* NdPt5 (P6/mmm): r2SCAN meta-GGA superconducting transition temperature for μ* = 0.10 without 4f moments 1.2 K, superconducting transition temperature for μ* = 0.16 without 4f moments 0.36 K